Computed values

Compound	Space group	System	observed	Method	Remark	Result
Cu18 O15 Zn2	C2, monoclinic	-	-	r2SCAN+rVV10	-	net spin moment 0.00 μB/atom
Al3 As2 P1	P3m1, trigonal	external pressure of 1.5 GPa	-	HSE	-	calculated energy band gap 2.04 eV
CsYCdTe3	Cmcm	at 300 K	-	r2SCAN+rVV10	-	lattice component of thermal conductivity (κ_l) 1.1 W/mK; lattice thermal conductivity without isotope scattering 1.1 W/mK; lattice thermal conductivity including grain-boundary scattering (100 nm grains) 0.89 W/mK; lattice thermal diffusivity α_L 1.0 mm²/s; constant-volume heat capacity 1.10 MJ/(m³ K); heat-capacity-weighted mean anharmonic linewidth relative to frequency (%) 2.2
orthorhombic BaGe2	-	-	-	r²SCAN	-	wavenumber of the most intense infrared band 96 cm⁻¹; intensity of the strongest IR band 90.8 km/mol; summed IR intensity ΣI_IR 346 km/mol; maximum polar LO phonon wavenumber 288 cm⁻¹
Ag1 Ba1 Bi1 Te3	P21/m, monoclinic	-	-	r2SCAN and r2SCAN+rVV10	-	maximum polar LO phonon wavenumber 144 cm⁻¹
Cu1 Hf2 Pd1	P4/mmm, tetragonal	-	-	r²SCAN	-	formation energy from the elements -0.36 eV/atom
C11H15N5OS2	P-1, triclinic	-	-	r2SCAN+rVV10 shifted to the HSE06 gap	-	photon energy hν at the 1 per micron onset of direct absorption 4.53 eV; calculated offset of the absorption onset above the band gap 0.01 eV; photon energy hν at the 10 per micron onset of direct absorption 4.53 eV; direct absorption coefficient at 589 nm 0.00 per μm; theoretical maximum power conversion efficiency of a 0.5 μm thick solar cell from direct absorption 0.0 %
amorphous Si2N2O	-	H on N's site, mean over sites, Fermi level at the valence band's top, against H2 molecules and N2 molecules	-	r²SCAN	the same calculation in HSE06 failed its lab check in oxides; a learned potential made the glass; a lower structure may be missing	formation energy in charge state +2 1.90 eV; formation energy in charge state +1 2.78 eV; formation energy in charge state 0 3.63 eV; formation energy in charge state -1 6.70 eV
Cl2 Eu7 F12	P-6, hexagonal	-	-	r2SCAN and HSE06	-	highest longitudinal piezoelectric constant e 0.26 C m⁻²; longitudinal d_max 4.2 pC/N; highest piezoelectric d constant for shear deformation 8.4 pC/N; magnitude of the hydrostatic piezoelectric coefficient d_h 0.0 pC/N; highest longitudinal piezoelectric coefficient g 49.1 mV m/N; highest electromechanical coupling constant K² (thickness mode) 0.7 %
In2 Pt3	P63/mmc, hexagonal	at 300 kelvin	-	r²SCAN	-	median mean free path Λ of thermal energy carriers 23 nm; κ-weighted median phonon speed 1.8 km s⁻¹; median lifetime of heat-carrying phonons 11 ps
Ge1 In1 Te3	R-3, rhombohedral	hole carriers	-	HSE06 + spin-orbit coupling	-	S at carrier concentration 1e+18 cm⁻³ and T = 600 K 560 μV/K; S at carrier concentration 1e+19 cm⁻³ and T = 600 K 366 μV/K; S at carrier concentration 1e+20 cm⁻³ and T = 600 K 198 μV/K; S at carrier concentration 1e+21 cm⁻³ and T = 600 K 83 μV/K
Ir4 Si3 Sr1	P4/mmm, tetragonal	-	-	r²SCAN	-	Drude plasma frequency 4.92 eV; root-mean-square Fermi velocity 6.68 ×10⁵ m/s; interconnect figure of merit ρλ 14.3 ×10⁻¹⁶ Ω m²; minimum plasma energy ħω_p 4.61 eV; maximum plasma frequency 5.08 eV; product of resistivity and electron mean free path along the most favourable axis 14.3 ×10⁻¹⁶ Ω m²
Au11 Ga1 Y1	C2/m, monoclinic	-	-	r²SCAN	-	number of electrons in occupied 4d states per Y atom 1.9; normalized first moment of the occupied Y 4d projected density of states about E_F -3.24 eV; number of electrons in occupied 5d states per Au atom 9.7; normalized first moment of the occupied Au 5d projected density of states about E_F -4.57 eV; number of electrons in occupied 4s states per Ga atom 1.3; normalized first moment of the occupied Ga 4s projected density of states about E_F -7.44 eV
Sr5MgO6	C2/m	+3% biaxial strain in the (100) plane	-	r2SCAN+D3(BJ)-ATM	-	lowest ω_opt(Γ) (< 0 if imaginary) -125.3 cm⁻¹; average high-frequency dielectric constant 3.534; orientationally averaged refractive index in the long-wavelength limit 1.880
PtS	P42/mmc	-	optical gap = 0.8 eV (298 K)	HSE	-	calculated energy band gap 1.63 eV
Ge2 Mn2 Np1	I4/mmm, tetragonal	-	-	r²SCAN	-	imaginary part of the interband dielectric function at 3 eV 12; imaginary part of the interband dielectric function at 5 eV 9.6
La1 O3 Sc1	P63/mmc, hexagonal	(10-10)-oriented surface	-	r²SCAN	-	surface ionization potential 5.43 eV
Ag2 Cd1 Ge1 O4	I-4, tetragonal	-	-	r²SCAN	-	absorption cross section per particle volume (C_abs/V) for a small sphere immersed in water, 400 to 700 nm 4.5 μm²/μm³; absorption cross section per particle volume (C_abs/V) for a small sphere immersed in water, 700 to 1350 nm 0.87 μm²/μm³
Cu1 Ni1 Si2 Y1	I-4m2, tetragonal	neutral Si vacancy (VSi), 25-atom supercell, elemental reference states	-	r2SCAN+rVV10	-	formation energy E_f 2.97 eV
a-W–Fe–Al (54 at.% W, 38 at.% Fe and 8 at.% Al)	-	-	-	r²SCAN	a learned potential made the glass	volumetric mass density 14.191 g/cm3; mean coordination number 12.673; average bond distance 2.747 Å; ΔE_form 0.304 eV/atom
Ag1 La6 Ru2	C2/m, monoclinic	-	-	r²SCAN	-	average interband contribution to Im(ε) in the 800–2500 nm range 46
Na2 Pd1 Se2	Immm, orthorhombic	-	-	HSE	-	calculated energy band gap 1.06 eV
GaN(0001) contacted by Pt(001), with hydrogen in an interstitial site at the interface	-	0.71·10¹⁴ at./cm²	-	r²SCAN	the reference site may not be converged; an idealized interface; this method failed its lab check on Si and Ge	segregation energy E_seg from the GaN interior -2.07 eV; segregation energy relative to bulk platinum -0.81 eV
BaPdAuSn2	P4/nmm	-	-	r²SCAN	-	Re ε_r at 633 nm wavelength -9.9; absorptive part ε_2 of the complex permittivity for 633 nm light 15